Within r2SCAN, Rb2CuVO4 (C2/m) is found to have an E_f of -2.07 eV atom⁻¹. UI₃Br (Cmcm, #63) was studied in r2SCAN+rVV10, where its E_f equals -1.17 eV atom⁻¹. In experiments on UI3Br (phase not stated), the formation enthalpy is -589.6 kJ/mol (single crystal, 298 K). Within r2SCAN, Fe3PdPt2 (Imma) is found to have an E_f of -0.27 eV atom⁻¹. K₅Sr₃Nb₄Mo₄O₂₄ (C2, #5) was studied in r2SCAN, where its E_f equals -2.67 eV atom⁻¹. In₃Te₂ (R3̄m, #166) was studied in r2SCAN, where its E_f equals -0.34 eV atom⁻¹. Within mBEEF, PbSi₃Ge₄ (R3m, #160) (remark: doubtful: it includes the strain energy of another functional's geometry) is found to have an E_f of 0.15 eV atom⁻¹. MnCo₃Ni₄Ge₄ (Pnnm, #58) was studied in r2SCAN, where its E_f equals -0.12 eV atom⁻¹. Within r2SCAN, IrCu₂Zn₅ (P4/mmm, #123) is found to have an E_f of -0.16 eV atom⁻¹. Within RPA@r2SCAN, 2H-ScCuO₂ (P6₃/mmc, #194) is found to have an E_f of -2.64 eV atom⁻¹. Within MS2, Y₂Fe₁₄B (P4₂/mnm, #136) is found to have an E_f of -0.03 eV atom⁻¹. Bi3TeSe6 (P21/m) was studied in r2SCAN+rVV10, where its E_f equals -0.26 eV atom⁻¹. Rb₃Ho₃HfS₈ (R3̄m, #166) was studied in r2SCAN+rVV10, where its E_f equals -2.12 eV atom⁻¹. NiPd₂Au (P4/mmm, #123) was studied in r2SCAN, where its E_f equals 0.01 eV atom⁻¹. NiGe₆ (P3̄m1, #164) was studied in r2SCAN, where its E_f equals -0.04 eV atom⁻¹. Within r2SCAN, La6Ni2Au (Immm) is found to have an E_f of -0.34 eV atom⁻¹. Ba5Os2O9Br2 (P63/mmc) was studied in r2SCAN, where its E_f equals -2.36 eV atom⁻¹.